DFT results

Calculations on Hf₃TiO₈ in P-4m2, #115 with DFT-PBEsol yield a volume of the conventional unit cell of 127.3 Å³, a number of formula units Z of 1 and a volume per atom of 10.61 Å³.
Calculations on wurtzite SiGe with DFT-PBEsol yield a volume of the conventional unit cell (4 atoms) of 87.34 Å³ and a volume per atom of 21.84 Å³.
Calculations on ScAuGe in F-43m, #216 with DFT-r2SCAN yield a volume of the conventional unit cell (Z = 4) of 242.9 Å³ and a volume per atom of 20.24 Å³.
Calculations on Na2OsO5 in Cc with DFT-r2SCAN yield a volume of the unit cell (Z = 4) of 446.7 Å³.
Calculations on MnPd4 in I4/m with DFT-r2SCAN yield a conventional cell volume of 149.4 Å³ and a number of formula units Z of 2.
With r2SCAN+rVV10, we obtain for NaLiCdSnS4 in Pc a unit-cell volume (Z = 2) of 390.9 Å³ and a volume per atom of 24.43 Å³.
With DFT-PBEsol, we obtain for TaRh4Al5 in P4/mmm a volume of the unit cell (Z = 1) of 137.6 Å³.
With r2SCAN+rVV10, we obtain for trigonal GST-225 a conventional cell volume (9 atoms) of 269.6 Å³.
Calculations on yttrium monocarbide in Cmcm, #63 with rMS-RPBEl yield a unit cell volume (Z = 4) of 130.6 Å³ and a volume per atom of 16.33 Å³.
Calculations on Nb₂S₃ in P-6m2, #187 with DFT-r2SCAN yield a unit cell volume of 184.7 Å³ and a number of formula units Z of 2.
Calculations on Ti₄AlC₂Se in P-6m2, #187 with DFT-HSE06 yield a conventional cell volume (8 atoms) of 107.7 Å³.
Calculations on Hf2AlN in Immm with DFT-HSE06 yield a unit cell volume of 126.1 Å³ and a number of formula units Z of 2.
With DFT-PBE, we obtain for TaNbCN in Cm a unit cell volume (Z = 2) of 89.66 Å³.
With DFT-PBEsol, we obtain for Lu₄NO₃ in Pm-3m, #221 a volume of the unit cell (Z = 1) of 100.8 Å³.
With DFT-r2SCAN, we obtain for Mg₂STe in I-42d, #122 a conventional cell volume of 441.3 Å³ and a number of formula units Z of 4.
Calculations on LaPd2P in Cmmm with MACE-MPA-0 (machine-learned potential) yield a unit cell volume of 316.9 Å³, a number of formula units Z of 4 and a volume per atom of 19.81 Å³.